DFT results

* HfSe3 (space group P2_1/m, No. 11), self-trapped hole polaron: r2SCAN+rVV10 (remark: no self-trapped carrier was found) self-trapping energy 0.00 eV
* RhGeTe3 (space group R-3, No. 148), self-trapped electron polaron: r2SCAN+rVV10 (remark: no self-trapped carrier was found) self-trapping energy 0.00 eV
* BaGa2Ge2O8 (space group P2_1/c, No. 14), self-trapped electron polaron: r2SCAN meta-GGA (remark: no self-trapped carrier was found) self-trapping energy 0.00 eV
* RbNa2BO3 (space group Pmmn), self-trapped hole: r2SCAN meta-GGA self-trapping energy 0.66 eV, energy level above the valence band maximum 1.77 eV, lattice deformation energy 1.11 eV
* Y2(CN2)3 (space group C2/m), self-trapped hole: r2SCAN meta-GGA self-trapping energy 0.38 eV, energy level above the valence band maximum 0.97 eV, lattice deformation energy 0.59 eV
* Sr2TaN3 (space group Cmc2_1, No. 36), self-trapped electron polaron: r2SCAN meta-GGA (remark: no self-trapped carrier was found) self-trapping energy 0.00 eV
* Sr6SeS5 (space group C2/m), self-trapped electron: r2SCAN+rVV10 (remark: no self-trapped carrier was found) self-trapping energy 0.00 eV
* Rb2Sb2Se3S (space group P1, No. 1), self-trapped hole polaron: r2SCAN+rVV10 self-trapping energy 0.24 eV, energy level above the valence band maximum 0.77 eV, lattice deformation energy 0.53 eV
* KNb3O8 (space group Cmcm, No. 63), self-trapped hole polaron: r2SCAN meta-GGA self-trapping energy 0.75 eV, energy level above the valence band maximum 1.91 eV, lattice deformation energy 1.16 eV, migration barrier 0.21 eV
* hawleyite (CdS), self-trapped electron polaron: r2SCAN meta-GGA (remark: no self-trapped carrier was found) self-trapping energy 0.00 eV
* CdZnSe2 (space group Cm, No. 8), self-trapped electron polaron: r2SCAN+rVV10 (remark: no self-trapped carrier was found) self-trapping energy 0.00 eV
* wurtz-stannite AgCd2GaS4, self-trapped electron polaron: r2SCAN meta-GGA (remark: no self-trapped carrier was found) self-trapping energy 0.00 eV
* Ag2SnSe2S (space group Cmc2_1, No. 36), self-trapped hole polaron: r2SCAN+rVV10 (remark: no self-trapped carrier was found) self-trapping energy 0.00 eV
* double perovskite Sr2NdTaO6, self-trapped electron polaron: r2SCAN meta-GGA self-trapping energy 0.13 eV, Ec − Et 0.87 eV, lattice deformation energy 0.74 eV
* MgCd2Te3 (space group Cc, No. 9), self-trapped hole polaron: r2SCAN+rVV10 (remark: no self-trapped carrier was found) self-trapping energy 0.00 eV
* Hg(NO3)(OH) (space group P2_1/c, No. 14), self-trapped hole polaron: r2SCAN+rVV10 self-trapping energy 0.84 eV, energy level above the valence band maximum 2.03 eV, lattice deformation energy 1.19 eV
* rocksalt AlN, self-trapped electron polaron: r2SCAN meta-GGA (remark: no self-trapped carrier was found) self-trapping energy 0.00 eV
* SrO2 (space group C2/c), self-trapped electron: r2SCAN meta-GGA self-trapping energy 2.27 eV, Ec − Et 3.89 eV, lattice deformation energy 1.62 eV, migration barrier 0.48 eV
* K6Na3GaSb4 (space group P6_3/mmc, No. 194), self-trapped electron polaron: r2SCAN+rVV10 (remark: no self-trapped carrier was found) self-trapping energy 0.00 eV
* HoMoB4 (space group Pbam, No. 55), self-trapped electron polaron: r2SCAN meta-GGA (remark: no self-trapped carrier was found) self-trapping energy 0.00 eV
* Cs2Sn(NH2)6 (space group P-3), self-trapped hole: r2SCAN+rVV10 self-trapping energy 0.60 eV, energy level above the valence band maximum 1.69 eV, lattice deformation energy 1.09 eV
* Hf3ZrS8 (space group R-3m, No. 166), self-trapped hole polaron: r2SCAN+rVV10 (remark: no self-trapped carrier was found) self-trapping energy 0.00 eV
* pyrite-type PtP2 (space group Pa-3, No. 205), self-trapped hole polaron: r2SCAN meta-GGA (remark: no self-trapped carrier was found) self-trapping energy 0.00 eV
* marcasite-type RuSb2 (space group Pnnm, No. 58), self-trapped electron polaron: r2SCAN meta-GGA (remark: no self-trapped carrier was found) self-trapping energy 0.00 eV
* CuGaTeS (space group Cc, No. 9), self-trapped hole polaron: r2SCAN meta-GGA (remark: no self-trapped carrier was found) self-trapping energy 0.00 eV
* rocksalt YN (space group Fm-3m, No. 225), self-trapped hole polaron: r2SCAN meta-GGA (remark: no self-trapped carrier was found) self-trapping energy 0.00 eV
* Ag2TeO3 (space group P2_1/c, No. 14), self-trapped electron polaron: r2SCAN meta-GGA (remark: the carrier may be free) self-trapping energy 0.23 eV, Ec − Et 1.14 eV, lattice deformation energy 0.91 eV, migration barrier 0.21 eV
* Sr5Ge2N6 (space group C2/c, No. 15), self-trapped hole polaron: r2SCAN meta-GGA self-trapping energy 0.21 eV, energy level above the valence band maximum 0.76 eV, lattice deformation energy 0.55 eV, migration barrier 0.06 eV
* ZrS2 (space group R-3m, No. 166), self-trapped electron polaron: r2SCAN+rVV10 (remark: no self-trapped carrier was found) self-trapping energy 0.00 eV
* YAlF6 (space group Fm-3m, No. 225), self-trapped electron polaron: r2SCAN meta-GGA self-trapping energy 0.46 eV, Ec − Et 1.97 eV, lattice deformation energy 1.51 eV
* TeSe5 (space group C2, No. 5), self-trapped electron polaron: r2SCAN+rVV10 (remark: no self-trapped carrier was found) self-trapping energy 0.00 eV
* RbNa2TmF6 (space group R3), self-trapped hole: r2SCAN meta-GGA self-trapping energy 1.99 eV, energy level above the valence band maximum 4.81 eV, lattice deformation energy 2.82 eV